Calculated properties

HgZnO₂ [No. 65] by SevenNet-l3i5 (machine-learned potential) => volume of the conventional unit cell 256.0 Å³, number of formula units Z 4, volume per atom 16.00 Å³
LaHBr₂ [No. 194] by HSE06+D3 => unit-cell volume (Z = 2) 193.0 Å³
CuNi2Si [P4/mmm] by optB86b-vdW => unit-cell volume 43.84 Å³, number of formula units Z 1
Zn₂HfPbO₆ [No. 146] by SevenNet-l3i5+D3(BJ) (machine-learned potential) => unit cell volume (hexagonal axes, Z = 3) 362.4 Å³
YAuSe₂ [No. 12] by rev-vdW-DF2 => unit cell volume 240.2 Å³, number of atoms in the cell 8
AuZn₂AlTe₄ [No. 121] by r²SCAN => cell volume V (16 atoms) 468.5 Å³
Cu₂AgIn₃ [No. 51] by r²SCAN => volume of the unit cell (12 atoms) 237.8 Å³, volume per atom 19.82 Å³
HfTiZrNi4Sb4 [I-4] by HSE => unit cell volume (22 atoms) 423.3 Å³
CsIr₂P₂ [No. 139] by r²SCAN => unit-cell volume 224.8 Å³, number of atoms in the cell 10, volume per atom 22.48 Å³
Ga5NAs4 [R3m] by GGA-PBEsol => unit cell volume (hexagonal axes) 610.3 Å³, number of atoms in the cell 30
SnBi₂S₂Te₂ [No. 119] by PET-MAD-S 1.6 (machine-learned potential) => conventional cell volume 417.1 Å³, number of formula units Z 2
InGa2N3 [Cmc21] by GGA-PBEsol => unit-cell volume (24 atoms) 301.8 Å³